Computed values

formula	symmetry	case	method	remark	result
Cs6AuH5	C2/m	-	HSE06	-	computed band gap 2.88 eV
InTlSrBaI6	R3, #146	-	r2SCAN	-	elastic constant C33 15.12 GPa; elastic constant C44 5.18 GPa; energy of mixing from BaSrTl2I6 and BaSrIn2I6 in the R3 structure 0.191 meV/atom; Poisson's ratio (Hill average) 0.395; longitudinal speed of sound in a polycrystal 2.067 km/s; transverse speed of sound in a polycrystal 0.861 km/s
Co2LaAsN	Cmcm, #63	-	r2SCAN	-	field gradient Vzz (La) -9.33 ×10²¹ V/m²; field gradient's asymmetry (La) 0.82; quadrupole coupling size (La) 46.5 MHz; highest NQR line (La) 9.25 MHz; field gradient Vzz (Co) 2.38 ×10²¹ V/m²; field gradient's asymmetry (Co) 0.94
Na2Mn2S3 (sodium manganese sulfide)	C2/c, #15	-	r2SCAN and HSE06	-	static permittivity 8.0
PdBF5	C2/c, #15	-	r2SCAN+rVV10	-	electron mass (along c) 3.7 m_e
YInTe2 (yttrium indium telluride)	Pmmn, #59	-	r2SCAN+rVV10 shifted to the HSE06 gap	-	refractive index at 589 nm (along a) 4.36; refractive index at 589 nm (along b) 5.08; refractive index at 589 nm (along c) 4.43
TiK3OF5	Cm, #8	-	r2SCAN	-	mean Bader basin volume (K) 19.7 Å³; mean Bader basin volume (Ti) 6.8 Å³; mean Bader basin volume (O) 18.4 Å³; mean Bader basin volume (F) 16.1 Å³
intermetallic CeNiPb	P63/mmc, #194	-	r2SCAN	-	bulk modulus 81 GPa
Ba2GeO4	P21/c, #14	v_Ge	r2SCAN with HSE06 band edges	further charges may be stable	transition level above valence band (+3/+2) 0.82 eV; transition level below conduction band (+3/+2) 5.01 eV; transition level above valence band (+2/+1) 1.68 eV; transition level below conduction band (+2/+1) 4.14 eV; transition level above valence band (+1/0) 2.28 eV; transition level below conduction band (+1/0) 3.55 eV
titanium disilicide contact on zinc sulfide (001)	-	-	r2SCAN with HSE06 band edges	this method failed a lab check: a barrier's change between two contacts on one III–V crystal; this method failed a lab check: a barrier's change between two nitrides or other such compounds on Si or Ge	electron barrier 1.08 eV; hole barrier 2.28 eV
Fr2AlF6 (francium aluminum fluoride)	Fm-3m, #225	-	HSE06	-	sizes of the largest moments within atomic spheres (F) 0.16 μB
intermetallic VCr7	I4/mmm, #139	at 2 GPa	SevenNet-l3i5 (machine-learned potential)	-	volume 11.7 Å³/atom